DFT results

An indium-on-silver antisite in chalcopyrite silver indium selenide (under the most favorable growth conditions for the defect) was studied in r²SCAN+rVV10 with HSE06 band edges (remark: further charges may be stable), where its formation energy in the +2 charge state with the Fermi level at the valence band maximum equals -0.72 eV, its formation energy in the +1 charge state with the Fermi level at the valence band maximum equals 0.17 eV and its formation energy in the 0 charge state with the Fermi level at the valence band maximum equals 1.09 eV. Within r²SCAN with HSE06 band edges, a selenium-on-sulfur antisite in Al2Ag2Se3S (space group C2, monoclinic) (under the most favorable growth conditions for the defect) is found to have a formation energy in the +2 charge state with the Fermi level at the valence band maximum of 0.61 eV, a formation energy in the +1 charge state with the Fermi level at the valence band maximum of 0.15 eV and a formation energy in the 0 charge state with the Fermi level at the valence band maximum of -0.03 eV. Within r²SCAN+rVV10, Y10Bi3Te3 (space group P-62m) is found to have a Fermi-level DOS projected onto Y 4d orbitals (per eV per Y atom) of 0.62, a Fermi-level DOS projected onto Bi 6s orbitals (per eV per Bi atom) of 0.004, a Fermi-level DOS projected onto Bi 6p orbitals (per eV per Bi atom) of 0.071, a Fermi-level DOS projected onto Te 5s orbitals (per eV per Te atom) of 0.005 and a Fermi-level DOS projected onto Te 5p orbitals (per eV per Te atom) of 0.061. a film of Ag (001) on wolframite-type ZnWO4 (010) was studied in r²SCAN+rVV10, where its interface spacing equals 2.23 Å.